Calculated properties

crystal & symmetry & case & functional & result \\
\hline
Ba2ThBe2As4 & C2/m, monoclinic & - & r²SCAN+rVV10 shifted to the HSE06 gap & long-wavelength index of refraction 3.31; high-frequency dielectric constant 11.0; n at 589 nm 3.81; long-wavelength birefringence 0.192; optical birefringence at 589 nm 0.416; E_onset (direct absorption, α = 1/μm) 1.00 eV \\
inverse Heusler Mn2CoSi & F-43m, cubic & - & DFT (r2SCAN) & reflectivity at 450 nm 56 %; reflectivity at 550 nm 50 %; reflectivity at 633 nm 49 %; reflectivity at 650 nm 49 % \\
(001)-oriented KNb4O4N surface & P4/mmm, tetragonal & - & DFT (r2SCAN) & vacuum work function 1.79 eV \\
AgCuCr2O4 & P-6m2, hexagonal & - & r²SCAN+U & principal EFG component V_zz at the Cr site 1.51 ×10²¹ V/m²; EFG asymmetry parameter η at the Cr site 0.15; Cr NQCC (absolute value) 5.46 MHz; frequency of the uppermost Cr NQR line 2.74 MHz \\
Mn3TeS8 & R-3m, rhombohedral & - & r²SCAN+rVV10 & logarithmic derivative of the magnetic moment with respect to volume 0.20; bulk modulus of elasticity 30.7 GPa \\
SrAl2Te2Se2 & Cccm, orthorhombic & at T = 300 K & r²SCAN+rVV10 & lattice thermal conductivity (k_L) 1.2 W/(m·K); lattice contribution to thermal conductivity in the isotopically pure limit 1.2 W/(m·K); phonon thermal conductivity κ_ph in grains of size 100 nm 0.94 W/(m·K); lattice thermal diffusivity 0.92 mm²/s; heat capacity at constant volume (C_v) 1.28 MJ/(m³ K); anharmonic linewidth/frequency (heat-capacity-weighted, %) 2.5 \\
Rh5ZnB2 & Immm & - & DFT (r2SCAN) & NN Rh–B separation 2.12 Å; NN Rh–Zn separation 2.74 Å \\
Ba2CaIn3Sn4 & P-4m2 & - & DFT (r2SCAN) & principal EFG component V_zz at the Ba site -2.75 ×10²¹ V/m²; EFG asymmetry parameter η at the Ba site 0.74; Ba NQCC (absolute value) 15.7 MHz; frequency of the uppermost Ba NQR line 8.54 MHz; principal EFG component V_zz at the Ca site -1.31 ×10²¹ V/m²; EFG asymmetry parameter η at the Ca site 0.00 \\